Calculated properties

HfLuOxNy glass (Hf:Lu = 87:13, O:N = 69:31) by r²SCAN (remark: a learned potential made the glass) => static relative permittivity 21.077